First-principles data

formula; space group; method; result; experiment
InPt5; #65; DFT (r2SCAN); "energy above hull (E_hull) 4 meV per atom; E_coh 5.42 eV atom⁻¹; N(E_F) 0.97 per eV per atom; γ_band 13.68 mJ/(mol K²); crystal density 19 g/cc; formation energy per atom including spin-orbit coupling -0.259 eV atom⁻¹"; -
HfFeTl2O6; #146; r2SCAN+U; "energy above hull (E_hull) 141 meV per atom; N(E_F) 0.12 per eV per atom; γ_band 2.9 mJ/(mol K²); crystal density 9.64 g/cc; formation energy per atom including spin-orbit coupling -1.816 eV atom⁻¹"; -
Ga6TcGd2; #225; DFT (r2SCAN); "energy above hull (E_hull) 17 meV per atom; E_coh 4.05 eV atom⁻¹; N(E_F) 0.35 per eV per atom; γ_band 7.29 mJ/(mol K²); crystal density 8.13 g/cc"; -
AlGa2Ag6; #2; DFT (r2SCAN); "energy above hull (E_hull) 44 meV per atom; E_coh 2.94 eV atom⁻¹; N(E_F) 0.26 per eV per atom; γ_band 5.58 mJ/(mol K²); crystal density 8.95 g/cc"; -
Sn2Pd2La; #139; DFT (r2SCAN); "energy above hull (E_hull) 38 meV per atom; E_coh 4.55 eV atom⁻¹; N(E_F) 0.51 per eV per atom; γ_band 6.00 mJ/(mol K²); crystal density 8.46 g/cc; formation energy per atom including spin-orbit coupling -0.820 eV atom⁻¹"; -
GaCuNb6; #200; DFT (r2SCAN); "energy above hull (E_hull) 71 meV per atom; E_coh 5.74 eV atom⁻¹; N(E_F) 1.25 per eV per atom; γ_band 23.60 mJ/(mol K²); crystal density 8.48 g/cc"; -
Hg4Ni; #229; DFT (r2SCAN); "energy above hull (E_hull) 0.0 meV per atom; E_coh 1.31 eV atom⁻¹; N(E_F) 0.25 per eV per atom; γ_band 2.95 mJ/(mol K²); crystal density 12.76 g/cc; formation energy per atom including spin-orbit coupling -0.045 eV atom⁻¹"; formation enthalpy = -2.4 kcal/mol
YScPt2Ga4; Amm2; DFT (r2SCAN); "energy above hull (E_hull) 7 meV per atom; E_coh 4.84 eV atom⁻¹; N(E_F) 0.35 per eV per atom; γ_band 6.64 mJ/(mol K²); crystal density 9.47 g/cc; formation energy per atom including spin-orbit coupling -0.971 eV atom⁻¹"; -
PdRh2Nb3; #123; DFT (r2SCAN); "energy above hull (E_hull) 20 meV per atom; E_coh 6.12 eV atom⁻¹; N(E_F) 0.78 per eV per atom; γ_band 11.10 mJ/(mol K²); crystal density 10.36 g/cc"; -
AlCu3Ti2; #194; DFT (r2SCAN); "energy above hull (E_hull) 0.0 meV per atom; E_coh 4.38 eV atom⁻¹; N(E_F) 0.56 per eV per atom; γ_band 7.98 mJ/(mol K²); crystal density 6.24 g/cc"; -
HfAsTe; #71; DFT (r2SCAN); "energy above hull (E_hull) 22 meV per atom; E_coh 4.73 eV atom⁻¹; N(E_F) 0.12 per eV per atom; γ_band 0.84 mJ/(mol K²); crystal density 9.37 g/cc; formation energy per atom including spin-orbit coupling -0.892 eV atom⁻¹"; -
Pt2Nb5Ti; #115; DFT (r2SCAN); "energy above hull (E_hull) 0.0 meV per atom; E_coh 6.55 eV atom⁻¹; N(E_F) 0.81 per eV per atom; γ_band 15.28 mJ/(mol K²); crystal density 10.99 g/cc; formation energy per atom including spin-orbit coupling -0.532 eV atom⁻¹"; -